DFT results

Q: What does DFT-PBEsol give for Ta2NbNi in P4/mmm, No. 123 (remark: without LO-TO splitting)?
A: The top zone-centre optical mode is 233 cm^-1.

Task: estimate the DFT-PBEsol result for CsAgSnCl6 in P312, No. 149 (shear strain of +6.75% between the [11-20] and [1-100] directions) (remark: without LO-TO splitting).
Answer: top zone-centre optical mode 293 cm^-1

Q: What does PET-OMat-S (machine-learned potential) give for Cd2Zn3S4Se in Imm2 (remark: without LO-TO splitting)?
A: The top zone-centre optical mode is 303 cm^-1.

Task: estimate the PET-MAD-S 1.6+D3(BJ) (machine-learned potential) result for SiCl2F3I in Cmce, No. 64 (0.5 GPa) (remark: without LO-TO splitting).
Answer: top zone-centre optical mode 1018 cm^-1

Q: What does DFT-r2SCAN give for LiHoSe2 in R-3m, No. 166 (remark: without LO-TO splitting)?
A: The top zone-centre optical mode is 250 cm^-1.

Q: What does PET-OMat-S (machine-learned potential) give for CdSn4Se5 in I4/mmm, No. 139 (remark: without LO-TO splitting)?
A: The top zone-centre optical mode is 152 cm^-1.

Q: What does HISS give for HfAlC2 in P4/mmm, No. 123 (ε_[001] = -1.2%, uniaxial) (remark: without LO-TO splitting)?
A: The top zone-centre optical mode is 708 cm^-1.

Q: What does DFT-r2SCAN give for Rb(H2SeO3)(HSeO3) in P2_12_12_1, No. 19 (remark: has imaginary modes; without LO-TO splitting)?
A: The top zone-centre optical mode is 2991 cm^-1.

Q: What does DFT-PBEsol give for Cd4HgSeTe4 in R3m, No. 160 (remark: without LO-TO splitting)?
A: The top zone-centre optical mode is 181 cm^-1.

Task: estimate the r²SCAN+rVV10 result for Ag3Bi3MnSe8 in R-3m, No. 166 (remark: without LO-TO splitting).
Answer: top zone-centre optical mode 212 cm^-1

Q: What does DFT-r2SCAN give for HfZr2N in C2, No. 5 (remark: without LO-TO splitting)?
A: The top zone-centre optical mode is 506 cm^-1.

Q: What does DFT-PBEsol give for wolframite-type gallium tantalate (+1% strain along [100], no Poisson relaxation) (remark: without LO-TO splitting)?
A: The top zone-centre optical mode is 809 cm^-1.

Q: What does DFT-PBEsol give for Mg4Zn3O7 in I4/mmm, No. 139 (-4.5% (001) biaxial strain) (remark: without LO-TO splitting)?
A: The top zone-centre optical mode is 598 cm^-1.

Q: What does PET-OMat-S (machine-learned potential) give for MnCo3 in P-6m2, No. 187 (remark: without LO-TO splitting)?
A: The top zone-centre optical mode is 261 cm^-1.

Q: What does PET-OMat-S (machine-learned potential) give for Cu3Sn4 in C2/m, No. 12 (shear strain of +2.25% between the [100] and [010] directions) (remark: without LO-TO splitting)?
A: The top zone-centre optical mode is 172 cm^-1.

Q: What does DFT-r2SCAN give for Co2GaGe in Fm-3m, No. 225 (remark: without LO-TO splitting)?
A: The top zone-centre optical mode is 219 cm^-1.